Calculated properties

Calculations on Sr2N in R-3m with LAK yield a conventional cell volume (hexagonal axes, 9 atoms) of 273.8 Å³ and a volume per atom of 30.42 Å³.
Calculations on La₂Ir₃Al₉ in C2/c with DFT (r2SCAN) yield a conventional cell volume (Z = 4) of 978.3 Å³ and a volume per atom of 17.47 Å³.
With DFT (r2SCAN), we obtain for Zr6CoHgSe in P-6 a conventional cell volume of 182.0 Å³, a number of atoms in the cell of 9 and a volume per atom of 20.22 Å³.
Calculations on KNa₂P in Pmmn with PET-OMat-S (machine-learned potential) yield a conventional cell volume (Z = 2) of 230.1 Å³.
Calculations on ScTaMoIr in F4̄3m with WC yield a conventional cell volume (16 atoms) of 259.3 Å³.
Calculations on InAl6BN8 in P3m1 with PET-OMat-S (machine-learned potential) yield a conventional cell volume (16 atoms) of 171.3 Å³.
With AM05, we obtain for CoNiCuSn₂ in P3m1 a conventional cell volume of 76.58 Å³ and a number of formula units Z of 1.
With DFT (r2SCAN), we obtain for Cs3RbAuCl3 in Pm-3m a conventional cell volume (8 atoms) of 342.1 Å³.
With MACE-MPA-0 (machine-learned potential), we obtain for HfPdAuGa in F4̄3m a conventional cell volume (Z = 4) of 277.1 Å³.
Calculations on Mg₃Pd₆Ag₂Au in C2/m with EAM (force field) (remark: doubtful: it relaxed to a cell whose proportions differ from the given one's by over 8%) yield a conventional cell volume (Z = 2) of 399.5 Å³.
With DFT (r2SCAN), we obtain for alpha-Na₂CO₃ a conventional cell volume of 144.5 Å³ and a number of formula units Z of 2.
With DFT (r2SCAN), we obtain for CaLa₂MnO₆ in R3̄ a conventional cell volume (hexagonal axes) of 390.4 Å³ and a number of atoms in the cell of 30.
Calculations on YScPt₄Al₂ in P6̄m2 with DFT-PBEsol yield a conventional cell volume (Z = 1) of 139.9 Å³ and a volume per atom of 17.48 Å³.
With DFT (r2SCAN), we obtain for La₂CoZn₁₆ in R3m a conventional cell volume (hexagonal axes) of 920.5 Å³ and a number of atoms in the cell of 57.
Calculations on C₈H₇NO₂ in P2₁ with HSE06+D3 yield a conventional cell volume of 348.5 Å³ and a number of formula units Z of 2.
With GFN1-xTB (tight binding), we obtain for TiMo₂SnS₈ in C2/m a conventional cell volume of 465.6 Å³ and a number of atoms in the cell of 24.
With r2SCAN+U, we obtain for Ag₂MnHCl₆ in Pnnm a conventional cell volume (Z = 2) of 436.0 Å³.
Calculations on CoIr in P4/mmm with DFT-PBEsol yield a conventional cell volume of 24.32 Å³, a number of formula units Z of 1 and a volume per atom of 12.16 Å³.
Calculations on Ru₃CoNiAl₅ in P4mm with DFT (r2SCAN) yield a conventional cell volume (Z = 1) of 126.3 Å³.
With hybrid DFT (HSE06), we obtain for TiSiO₄ in I4̄m2 a conventional cell volume (Z = 2) of 119.4 Å³.
With DFT (r2SCAN), we obtain for NiB₁₄₄O₂₃ in P3m1 a conventional cell volume (Z = 1) of 1231 Å³.
Calculations on ScNi₃B₂ in P6/mmm with MACE-MPA-0 (machine-learned potential) yield a conventional cell volume of 62.88 Å³, a number of formula units Z of 1 and a volume per atom of 10.48 Å³.
Calculations on NbRuNiSi₃ in R3m with PET-OMat-S (machine-learned potential) yield a conventional cell volume (hexagonal axes, Z = 3) of 276.0 Å³.
With PET-OMat-S (machine-learned potential), we obtain for Ti4MoCo3 in P4/mmm a conventional cell volume (8 atoms) of 110.9 Å³.